{"compound": "In₂ZnNi₂", "space_group": "P3̄m1", "method": "r2SCAN meta-GGA", "energy above the ground-state hull [meV per atom]": 20, "cohesive energy (E_coh) [eV atom⁻¹]": 3.32, "D(E_F) [per eV per atom]": 0.38, "band-structure Sommerfeld coefficient γ_band [mJ/(mol K²)]": 4.45, "density [g/cc]": 8.51}
{"compound": "InAg₃Mg₂", "space_group": "P3̄m1", "method": "r2SCAN meta-GGA", "energy above the ground-state hull [meV per atom]": 0.0, "cohesive energy (E_coh) [eV atom⁻¹]": 2.58, "D(E_F) [per eV per atom]": 0.23, "band-structure Sommerfeld coefficient γ_band [mJ/(mol K²)]": 3.18, "density [g/cc]": 7.30}
{"compound": "Ag6ReBr12", "space_group": "R-3", "method": "r2SCAN+rVV10", "energy above the ground-state hull [meV per atom]": 25, "cohesive energy (E_coh) [eV atom⁻¹]": 2.73, "D(E_F) [per eV per atom]": 0.37, "band-structure Sommerfeld coefficient γ_band [mJ/(mol K²)]": 16.7, "density [g/cc]": 5.88, "DFT+SOC formation energy [eV atom⁻¹]": -0.371}
{"compound": "Ir3Te8", "space_group": "R-3", "method": "r2SCAN+rVV10", "energy above the ground-state hull [meV per atom]": 1, "cohesive energy (E_coh) [eV atom⁻¹]": 4.19, "D(E_F) [per eV per atom]": 0.31, "band-structure Sommerfeld coefficient γ_band [mJ/(mol K²)]": 8.0, "density [g/cc]": 9.85, "DFT+SOC formation energy [eV atom⁻¹]": -0.279}
{"compound": "Zn₅Au₂Ag", "space_group": "I4/mmm", "method": "r2SCAN meta-GGA", "energy above the ground-state hull [meV per atom]": 56, "cohesive energy (E_coh) [eV atom⁻¹]": 2.25, "D(E_F) [per eV per atom]": 0.23, "band-structure Sommerfeld coefficient γ_band [mJ/(mol K²)]": 4.24, "density [g/cc]": 11.26, "DFT+SOC formation energy [eV atom⁻¹]": -0.119}
{"compound": "BiSc₆As₃P₂", "space_group": "C2/m", "method": "r2SCAN meta-GGA", "energy above the ground-state hull [meV per atom]": 47, "cohesive energy (E_coh) [eV atom⁻¹]": 4.94, "D(E_F) [per eV per atom]": 0.14, "band-structure Sommerfeld coefficient γ_band [mJ/(mol K²)]": 4.0, "density [g/cc]": 5.05, "DFT+SOC formation energy [eV atom⁻¹]": -1.457}
{"compound": "GaAgLa₂", "space_group": "Fm3̄m", "method": "r2SCAN meta-GGA", "energy above the ground-state hull [meV per atom]": 25, "cohesive energy (E_coh) [eV atom⁻¹]": 3.85, "D(E_F) [per eV per atom]": 0.80, "band-structure Sommerfeld coefficient γ_band [mJ/(mol K²)]": 7.52, "density [g/cc]": 6.86}
{"compound": "Pt₆AmB₂", "space_group": "P6/mmm", "method": "r2SCAN meta-GGA", "energy above the ground-state hull [meV per atom]": 0.0, "cohesive energy (E_coh) [eV atom⁻¹]": 6.05, "D(E_F) [per eV per atom]": 0.57, "band-structure Sommerfeld coefficient γ_band [mJ/(mol K²)]": 12.06, "density [g/cc]": 15.92, "DFT+SOC formation energy [eV atom⁻¹]": -0.621}
{"compound": "Ga₃Sr₂", "space_group": "Fdd2", "method": "r2SCAN meta-GGA", "energy above the ground-state hull [meV per atom]": 98, "cohesive energy (E_coh) [eV atom⁻¹]": 2.89, "D(E_F) [per eV per atom]": 0.54, "band-structure Sommerfeld coefficient γ_band [mJ/(mol K²)]": 6.35, "density [g/cc]": 4.87}
{"compound": "Mg3IrZn2", "space_group": "P2/m", "method": "r2SCAN meta-GGA", "energy above the ground-state hull [meV per atom]": 112, "cohesive energy (E_coh) [eV atom⁻¹]": 2.77, "D(E_F) [per eV per atom]": 0.28, "band-structure Sommerfeld coefficient γ_band [mJ/(mol K²)]": 4.02, "density [g/cc]": 6.81, "DFT+SOC formation energy [eV atom⁻¹]": -0.222}
{"compound": "Sn₂Zn₄Sc₃", "space_group": "C2/m", "method": "r2SCAN meta-GGA", "energy above the ground-state hull [meV per atom]": 12, "cohesive energy (E_coh) [eV atom⁻¹]": 3.19, "D(E_F) [per eV per atom]": 0.47, "band-structure Sommerfeld coefficient γ_band [mJ/(mol K²)]": 9.99, "density [g/cc]": 6.15, "DFT+SOC formation energy [eV atom⁻¹]": -0.473}
{"compound": "Ni2GaSi", "space_group": "P4/mmm", "method": "r2SCAN meta-GGA", "energy above the ground-state hull [meV per atom]": 100, "cohesive energy (E_coh) [eV atom⁻¹]": 4.57, "D(E_F) [per eV per atom]": 0.24, "band-structure Sommerfeld coefficient γ_band [mJ/(mol K²)]": 2.24, "density [g/cc]": 7.83}
{"compound": "GaAg₂Cl₆", "space_group": "C2/c", "method": "r2SCAN+rVV10", "energy above the ground-state hull [meV per atom]": 0.0, "cohesive energy (E_coh) [eV atom⁻¹]": 2.90, "D(E_F) [per eV per atom]": 0.35, "band-structure Sommerfeld coefficient γ_band [mJ/(mol K²)]": 7.47, "density [g/cc]": 3.86}
{"compound": "YCu2GaSi", "space_group": "I4mm", "method": "r2SCAN meta-GGA", "energy above the ground-state hull [meV per atom]": 0.0, "cohesive energy (E_coh) [eV atom⁻¹]": 4.45, "D(E_F) [per eV per atom]": 0.30, "band-structure Sommerfeld coefficient γ_band [mJ/(mol K²)]": 3.50, "density [g/cc]": 6.43}
{"compound": "Hf2TiS4", "space_group": "C2/m", "method": "r2SCAN meta-GGA", "energy above the ground-state hull [meV per atom]": 55, "cohesive energy (E_coh) [eV atom⁻¹]": 5.85, "D(E_F) [per eV per atom]": 0.35, "band-structure Sommerfeld coefficient γ_band [mJ/(mol K²)]": 5.81, "density [g/cc]": 6.68, "DFT+SOC formation energy [eV atom⁻¹]": -1.674}
{"compound": "CrCu₂Br₆", "space_group": "C2/c", "method": "r2SCAN+U+rVV10", "energy above the ground-state hull [meV per atom]": 62, "D(E_F) [per eV per atom]": 0.18, "band-structure Sommerfeld coefficient γ_band [mJ/(mol K²)]": 3.69, "density [g/cc]": 4.72}
{"compound": "AuNb₂Ta₆", "space_group": "C2/m", "method": "r2SCAN meta-GGA", "energy above the ground-state hull [meV per atom]": 46, "cohesive energy (E_coh) [eV atom⁻¹]": 7.14, "D(E_F) [per eV per atom]": 0.79, "band-structure Sommerfeld coefficient γ_band [mJ/(mol K²)]": 16.65, "density [g/cc]": 15.16, "DFT+SOC formation energy [eV atom⁻¹]": -0.037}
{"compound": "Sn₄Pd₁₅V", "space_group": "P4/mmm", "method": "r2SCAN meta-GGA", "energy above the ground-state hull [meV per atom]": 1, "cohesive energy (E_coh) [eV atom⁻¹]": 4.42, "D(E_F) [per eV per atom]": 0.21, "band-structure Sommerfeld coefficient γ_band [mJ/(mol K²)]": 10.0, "density [g/cc]": 11.2, "DFT+SOC formation energy [eV atom⁻¹]": -0.450}
{"compound": "ScAl2Ge", "space_group": "I4/mmm", "method": "r2SCAN meta-GGA", "energy above the ground-state hull [meV per atom]": 44, "cohesive energy (E_coh) [eV atom⁻¹]": 4.21, "D(E_F) [per eV per atom]": 0.26, "band-structure Sommerfeld coefficient γ_band [mJ/(mol K²)]": 2.48, "density [g/cc]": 4.11}
{"compound": "MnBr4", "space_group": "P2/c", "method": "r2SCAN+U+rVV10", "energy above the ground-state hull [meV per atom]": 164, "D(E_F) [per eV per atom]": 0.19, "band-structure Sommerfeld coefficient γ_band [mJ/(mol K²)]": 2.25, "density [g/cc]": 4.56}
{"compound": "Zn₂CuLa₂", "space_group": "C2/m", "method": "r2SCAN meta-GGA", "energy above the ground-state hull [meV per atom]": 18, "cohesive energy (E_coh) [eV atom⁻¹]": 3.23, "D(E_F) [per eV per atom]": 0.72, "band-structure Sommerfeld coefficient γ_band [mJ/(mol K²)]": 8.50, "density [g/cc]": 6.77}
{"compound": "Ti₂NpLi₃S₆", "space_group": "P1̄", "method": "r2SCAN meta-GGA", "energy above the ground-state hull [meV per atom]": 43, "cohesive energy (E_coh) [eV atom⁻¹]": 4.70, "D(E_F) [per eV per atom]": 0.07, "band-structure Sommerfeld coefficient γ_band [mJ/(mol K²)]": 1.8, "density [g/cc]": 4.20, "DFT+SOC formation energy [eV atom⁻¹]": -1.679}
{"compound": "La2Pd6Sn", "space_group": "P-3m1", "method": "r2SCAN meta-GGA", "energy above the ground-state hull [meV per atom]": 53, "cohesive energy (E_coh) [eV atom⁻¹]": 4.76, "D(E_F) [per eV per atom]": 0.69, "band-structure Sommerfeld coefficient γ_band [mJ/(mol K²)]": 14.67, "density [g/cc]": 9.54, "DFT+SOC formation energy [eV atom⁻¹]": -0.787}
{"compound": "Sr2Pd12Ge7", "space_group": "P-6", "method": "r2SCAN meta-GGA", "energy above the ground-state hull [meV per atom]": 8, "cohesive energy (E_coh) [eV atom⁻¹]": 4.44, "D(E_F) [per eV per atom]": 0.48, "band-structure Sommerfeld coefficient γ_band [mJ/(mol K²)]": 23.5, "density [g/cc]": 9.12}